Simulation summary

## tetragonal Al$_2$Cr$_3$V (space group P4mm), element: Al, hole: whole
r²SCAN, with a whole hole results
remark: may be 1 to 2 eV off in a magnet with no gap
first inflection point of the Al K-edge with a full core hole: 1559.6 eV
full-core-hole first-peak position in Al 1s XAS: 1565.4 eV
energy of the strongest Al K-edge peak (full core hole): 1565.4 eV